Calculated properties

Hf4ZnO2S (space group P-6m2) was studied in DFT (PBEsol), where its density of electronic states g(E) within roughly 0.2 eV on either side of the Fermi level equals 0.696 states/eV per atom, its G_Hill equals 57.45 GPa, its polycrystalline Young's modulus (Hill) equals 154.6 GPa, its elastic stiffness constant C11 equals 253.6 GPa, its elastic stiffness constant C12 equals 95.99 GPa and its elastic stiffness constant C13 equals 146.9 GPa.

Within MS-PBEl, Nb2Se3 (space group P21/m) (+4.5% shear strain between [001] and [010]) is found to have a density of electronic states g(E) within roughly 0.2 eV on either side of the Fermi level of 0.471 states/eV per atom.

orthorhombic cobalt monoboride (CoB) (space group Cmcm) (shear strain of +1.12% between the [010] and [100] directions) was studied in optB88-vdW, where its density of electronic states g(E) within roughly 0.2 eV on either side of the Fermi level equals 0.372 states/eV per atom, its mean Fermi speed equals 3.069 10⁵ m/s, its strain energy per atom equals 0.444 meV per atom and its shear stress equals 1.628 GPa.

an orthorhombic ScCu2Si(0 0 1) slab (space group Cmcm) (t_film = 6.3 Å) was studied in HSE06 hybrid DFT, where its density of electronic states g(E) within roughly 0.2 eV on either side of the Fermi level equals 0.397 states/eV per atom.